Calculated properties

Task: estimate the r2SCAN result for BeSr<sub>2</sub>Si<sub>2</sub>O<sub>7</sub> in P-42<sub>1</sub>m.
Answer: r2SCAN gap without SOC 5.71 eV

Task: estimate the r2SCAN result for half-Heusler RuVSb.
Answer: r2SCAN gap without SOC 0.45 eV

Q: What does r2SCAN give for Ta3SI7 in P3m1?
A: The r2SCAN gap without SOC is 0.74 eV.

Q: What does r2SCAN give for Ra<sub>3</sub>TeSe<sub>2</sub> in P-3m1?
A: The r2SCAN gap without SOC is 2.28 eV.

Task: estimate the r2SCAN result for sodium cadmium platinum oxide (Na<sub>2</sub>CdPtO<sub>4</sub>) in P2/m.
Answer: r2SCAN gap without SOC 1.11 eV

Q: What does r2SCAN give for ZnCu<sub>2</sub>SiTe<sub>2</sub>S<sub>2</sub> in C2?
A: The r2SCAN gap without SOC is 1.11 eV.

Task: estimate the r2SCAN result for rubidium thallium vanadium selenide (Rb<sub>2</sub>TlVSe<sub>4</sub>) in I-42m.
Answer: r2SCAN gap without SOC 1.58 eV

Q: What does r2SCAN give for lead mercury chloride (PbHgCl<sub>4</sub>) in C2/c?
A: The r2SCAN gap without SOC is 3.08 eV.

Q: What does r2SCAN give for C<sub>8</sub>H<sub>6</sub>BrCl<sub>3</sub>O in P-1?
A: The r2SCAN gap without SOC is 3.90 eV.

Q: What does r2SCAN give for cesium magnesium sulfide (Cs<sub>2</sub>Mg<sub>3</sub>S<sub>4</sub>) in Ibam?
A: The r2SCAN gap without SOC is 4.02 eV.

Task: estimate the r2SCAN result for francium thallium chloride (FrTlCl<sub>3</sub>) in Fm-3m.
Answer: r2SCAN gap without SOC 1.13 eV

Task: estimate the r2SCAN result for C<sub>10</sub>H<sub>8</sub>N<sub>4</sub>S in P3<sub>2</sub>21.
Answer: r2SCAN gap without SOC 4.03 eV

Task: estimate the r2SCAN result for hexagonal barium iodide.
Answer: r2SCAN gap without SOC 3.41 eV

Q: What does r2SCAN give for Ba<sub>2</sub>OS in Cmc2<sub>1</sub>?
A: The r2SCAN gap without SOC is 2.55 eV.

Task: estimate the r2SCAN result for C<sub>6</sub>H<sub>4</sub>N<sub>4</sub>O<sub>3</sub>Zn in P2<sub>1</sub>/c.
Answer: r2SCAN gap without SOC 3.27 eV

Q: What does r2SCAN give for C10H18O4 in P-1?
A: The r2SCAN gap without SOC is 5.29 eV.

Task: estimate the r2SCAN result for Nb<sub>3</sub>Sb<sub>3</sub>O<sub>13</sub> in Cm.
Answer: r2SCAN gap without SOC 3.15 eV

Q: What does r2SCAN give for barium aluminum oxide (Ba<sub>3</sub>Al<sub>4</sub>O<sub>9</sub>) in P-1?
A: The r2SCAN gap without SOC is 4.42 eV.

Task: estimate the r2SCAN result for ordered Ba<sub>0.25</sub>Ca<sub>0.75</sub>Se in P6<sub>3</sub>/mmc.
Answer: r2SCAN gap without SOC 2.23 eV

Task: estimate the r2SCAN result for C<sub>16</sub>H<sub>15</sub>NO in P1.
Answer: r2SCAN gap without SOC 3.87 eV

Q: What does r2SCAN give for cesium bismuth scandium sulfide (Cs<sub>3</sub>Bi<sub>2</sub>ScS<sub>6</sub>) in C2/m?
A: The r2SCAN gap without SOC is 2.15 eV.

Q: What does r2SCAN give for Zn2InAsO6 in C2/c?
A: The r2SCAN gap without SOC is 2.04 eV.

Task: estimate the r2SCAN result for Ba(OH)I in Pnma.
Answer: r2SCAN gap without SOC 4.78 eV

Task: estimate the r2SCAN result for intermetallic Cs<sub>2</sub>HfBi<sub>2</sub> in Ibam.
Answer: r2SCAN gap without SOC 0.42 eV

Task: estimate the r2SCAN result for C<sub>3</sub>H<sub>3</sub>NO<sub>2</sub>S<sub>2</sub> in P2<sub>1</sub>/c.
Answer: r2SCAN gap without SOC 2.36 eV

Q: What does r2SCAN give for bismuth zirconium tantalum oxide (BiZrTaO<sub>6</sub>) in P-31c?
A: The r2SCAN gap without SOC is 2.78 eV.

Task: estimate the r2SCAN result for C<sub>2</sub>H<sub>2</sub>N<sub>4</sub>O<sub>12</sub> in P2<sub>1</sub>/c.
Answer: r2SCAN gap without SOC 4.48 eV

Q: What does r2SCAN give for yttrium gold oxide (Y<sub>3</sub>AuO<sub>6</sub>) in P-1?
A: The r2SCAN gap without SOC is 2.33 eV.

Q: What does r2SCAN give for potassium cadmium gallium oxide (KCd<sub>2</sub>GaO<sub>4</sub>) in I-42m?
A: The r2SCAN gap without SOC is 1.42 eV.

Q: What does r2SCAN give for C<sub>4</sub>H<sub>12</sub>N<sub>14</sub>O<sub>2</sub> in P2<sub>1</sub>/c?
A: The r2SCAN gap without SOC is 3.54 eV.

Q: What does r2SCAN give for CaHBr<sub>2</sub> in C2/m?
A: The r2SCAN gap without SOC is 5.32 eV.

Task: estimate the r2SCAN result for C<sub>6</sub>H<sub>10</sub>O in P2<sub>1</sub>2<sub>1</sub>2<sub>1</sub>.
Answer: r2SCAN gap without SOC 4.08 eV